At the the relaxation of a second structure type (r2SCAN) level, NbScN2 (space group R-3m) shows a DFT E_g(chalcopyrite) − E_g(original phase) of 0.00 eV and a volumetric change ΔV/V upon conversion to the chalcopyrite-type phase of 27.2 %.